Calculated properties

When rock-salt ZnS is calculated with DFT (PBEsol), the total energy per atom referenced to the zinc-blende (B3) structure is 271.4 meV/atom. When CuRhAl2 [P4/mmm] is calculated with MACE-MPA-0 (machine-learned potential), the Hill-averaged shear modulus G<sub>H</sub> is 61.81 GPa, the Hill-averaged Young's modulus is 165.5 GPa, the elastic stiffness coefficient c<sub>11</sub> is 288.6 GPa, the elastic stiffness coefficient c<sub>12</sub> is 81.17 GPa, the elastic stiffness coefficient c<sub>13</sub> is 143.7 GPa and the elastic stiffness coefficient c<sub>33</sub> is 226.5 GPa. When CaFe<sub>4</sub>Al<sub>8</sub> [No. 139] (double counting: fixed, kelvin: 600) is calculated with PBEsol+DMFT at 600 K with a fixed double counting, paramagnetic, the paramagnetic DMFT band gap is 0.0 eV, the DMFT mass renormalization is 2.7, the Sommerfeld coefficient γ per formula unit from DMFT is 130.7 mJ/(mol K²), the maximum persistent local magnetic moment along one axis in the paramagnetic state (DMFT) is 1.1 μ_B and the max. local √⟨m_z²⟩ (DMFT) is 1.96 μ_B. When CsAgZnTe<sub>2</sub> [No. 119] is calculated with r2SCAN+rVV10, the magnetization M is 0.00 μB/atom. We ran DFT (r2SCAN) on KPt<sub>4</sub>Ga<sub>4</sub> [No. 97] and found that its magnetization M is 0.00 μB/atom. We ran revPBE on Ti<sub>2</sub>AgIn [No. 99] and found that its electronic density of states near the Fermi level (within about 0.2 eV) is 0.984 states/eV per atom and its average Fermi velocity is 2.594 10⁵ m/s. When PtSi<sub>4</sub>As<sub>2</sub> [No. 8] is calculated with hybrid DFT (HSE06), the calculated band gap is 1.00 eV. When RhIrB<sub>2</sub> [No. 187] is calculated with DFT (r2SCAN), the theoretical density is 12.77 g/cm³, the energy relative to the most stable decomposition products is 6 meV/atom, the E<sub>coh</sub> is 6.55 eV per atom and the Fermi-level density of states is 0.13 per eV per atom. When Li2Mo3N2S4 [Cm] is calculated with r2SCAN+rVV10, the calculated band gap is 0.96 eV. We ran DFT (r2SCAN) on KC2N3 [Imm2] and found that its theoretical density is 1.23 g/cm³, its energy relative to the most stable decomposition products is 165 meV/atom and its E<sub>coh</sub> is 5.17 eV per atom. We ran hybrid DFT (HSE06) on LiLuO<sub>2</sub> [No. 166] (remark: without LO-TO splitting) and found that its highest optical phonon frequency at Γ is 524 cm⁻¹. When ZnIn<sub>2</sub>GeO<sub>6</sub> [No. 146] is calculated with DFT (r2SCAN), the theoretical density is 6.92 g/cm³ and the E<sub>coh</sub> is 4.47 eV per atom.